Calculated properties

We ran r2SCAN on HoNiP (P63/mmc) and found that its N(EF) is 0.44 per eV per atom.
When SrRu2GeN (Cmcm) is calculated with r2SCAN, the N(EF) is 0.53 per eV per atom.
When BaLa5In4 (P4/mmm) is calculated with r2SCAN, the N(EF) is 0.62 per eV per atom.
We ran r2SCAN on ThB2C (R-3m) and found that its N(EF) is 0.17 per eV per atom.
We ran r2SCAN on Y2Pd4Zn5 (Fmmm) and found that its N(EF) is 0.48 per eV per atom.
When VW6Mo (P4/mmm) is calculated with r2SCAN, the N(EF) is 0.37 per eV per atom.
We ran r2SCAN+rVV10 on La3PTe2 (Immm) and found that its N(EF) is 0.48 per eV per atom.
We ran r2SCAN on Ti8ZnSb2 (C2/m) and found that its N(EF) is 0.66 per eV per atom.
When PtCu6Au (P4/mmm) is calculated with r2SCAN, the N(EF) is 0.23 per eV per atom.
We ran r2SCAN on YIrIn (P-62m) and found that its N(EF) is 0.61 per eV per atom.
We ran r2SCAN on MgNi3Ga2 (P6/mmm) and found that its N(EF) is 0.30 per eV per atom.
We ran r2SCAN on Sc3Cu7Zn2 (R-3m) and found that its N(EF) is 0.62 per eV per atom.
When Mg3WRh4 (P4/mmm) is calculated with r2SCAN, the N(EF) is 0.54 per eV per atom.
When MnNi5S (P4/mmm) is calculated with r2SCAN, the N(EF) is 0.40 per eV per atom.
When TaPd6In (P4/mmm) is calculated with r2SCAN, the N(EF) is 0.12 per eV per atom.
We ran r2SCAN on SrRh (Pnma) and found that its N(EF) is 0.46 per eV per atom.
We ran r2SCAN on CuMnHfS4 (Imma) and found that its N(EF) is 0.084 per eV per atom.
When TiCr2P3 (Pm) is calculated with r2SCAN, the N(EF) is 0.49 per eV per atom.
When SrNiRuP2 (I-4m2) is calculated with r2SCAN, the N(EF) is 0.56 per eV per atom.
We ran r2SCAN on Ca2Ga3Al (Cm) and found that its N(EF) is 0.26 per eV per atom.
We ran r2SCAN on Sc5Ag2 (Ibam) and found that its N(EF) is 0.77 per eV per atom.
When Sc2CoNi (P4/mmm) is calculated with r2SCAN, the N(EF) is 0.43 per eV per atom.
We ran r2SCAN on MgCuGe (P4/nmm) and found that its N(EF) is 0.28 per eV per atom.
When Y3Zn3Si2 (Cmcm) is calculated with r2SCAN, the N(EF) is 0.44 per eV per atom.
We ran r2SCAN on Sc4RhAl12 (Im-3m) and found that its N(EF) is 0.31 per eV per atom.
When Ti4Pd4Au (I4/mmm) is calculated with r2SCAN, the N(EF) is 0.90 per eV per atom.
When Y3Au2In4 (C2/m) is calculated with r2SCAN, the N(EF) is 0.44 per eV per atom.
When Mo2GaC MAX phase (P63/mmc) is calculated with r2SCAN, the N(EF) is 0.54 per eV per atom.
We ran r2SCAN on VCo4Al5 (P4/mmm) and found that its N(EF) is 0.19 per eV per atom.
We ran r2SCAN on NaLi3MnN3 (R-3) and found that its N(EF) is 0.32 per eV per atom.
We ran r2SCAN on LaW2Ge2C (P4/mmm) and found that its N(EF) is 0.37 per eV per atom.
We ran r2SCAN on Pd8Cu2S (Immm) and found that its N(EF) is 0.63 per eV per atom.